We ran r²SCAN on fluorite-type AuGa2 and found that its S_vib at 50 K is 21.3 J/(mol K), its S_vib at 100 K is 53.4 J/(mol K), its S_vib at 200 K is 98.4 J/(mol K), its S_vib at 298 K is 126.9 J/(mol K), its S_vib at 600 K is 178.2 J/(mol K) and its S_vib at 1000 K is 216.3 J/(mol K).
When Ba4C2CuNaO10 (space group I-42m) is calculated with r²SCAN, the S_vib at 50 K is 47 J/(mol K), the S_vib at 100 K is 146 J/(mol K), the S_vib at 200 K is 313 J/(mol K), the S_vib at 298 K is 436 J/(mol K), the S_vib at 600 K is 695 J/(mol K) and the S_vib at 1000 K is 905 J/(mol K).
When pyrochlore Lu2O7Ru2 is calculated with r²SCAN, the S_vib at 50 K is 18 J/(mol K), the S_vib at 100 K is 58 J/(mol K), the S_vib at 200 K is 146 J/(mol K), the S_vib at 298 K is 222 J/(mol K), the S_vib at 600 K is 388 J/(mol K) and the S_vib at 1000 K is 522 J/(mol K).
We ran r2SCAN+rVV10 on pyrite-type manganese ditelluride (MnTe2) and found that its S_vib at 50 K is 20.4 J/(mol K), its S_vib at 100 K is 54.0 J/(mol K), its S_vib at 200 K is 99.6 J/(mol K), its S_vib at 298 K is 128.4 J/(mol K), its S_vib at 600 K is 180.0 J/(mol K) and its S_vib at 1000 K is 218.1 J/(mol K). Experiment gives it a standard entropy of 145 J/(mol K) (298 K).